| Formula | Symmetry | Method | Result |
|---|---|---|---|
| Sc3Zr | P6_3/mmc, no. 194 | r2SCAN+D3(BJ)-ATM | cell volume (Z = 2) 191.5 Å³ |
| Ba4Cu2HgZnO8 | I4/mmm, no. 139 | r²SCAN | cell volume 518.7 Å³; number of formula units Z 2 |
| BaRhGa | P4/nmm, no. 129 | PBEsol | cell volume 155.2 Å³; number of formula units Z 2; volume per atom 25.87 Å³ |
| Ta2NbP3 | Ima2, no. 46 | LDA | cell volume (24 atoms) 413.1 Å³; volume per atom 17.21 Å³ |
| Pb2HfTiO6 | P4/mmm | PBE | cell volume 134.9 Å³; number of formula units Z 1 |
| Y2MgGeO6 | R-3, no. 148 | r²SCAN | cell volume (hexagonal axes, Z = 3) 327.9 Å³; volume per atom 10.93 Å³ |
| Ba2InSbO6 | R-3, no. 148 | MACE-MPA-0 (machine-learned potential) | cell volume (hexagonal axes, Z = 3) 444.9 Å³ |
| Al6TeO12 | R-3, no. 148 | HSE06 | cell volume (hexagonal axes, Z = 3) 513.8 Å³ |
| NaTh2P3 | Immm, no. 71 | r2SCAN+rVV10 | cell volume 309.7 Å³; number of formula units Z 2 |
| Ta4AuC2 | P6_3/mmc, no. 194 | PBEsol | cell volume (Z = 2) 197.5 Å³; volume per atom 14.11 Å³ |
| IrPd2AgO6 | R3, no. 146 | PBEsol | cell volume (hexagonal axes) 348.2 Å³; number of formula units Z 3 |
| Pb4C3Ge | Cm, no. 8 | PBE | cell volume (Z = 2) 338.6 Å³ |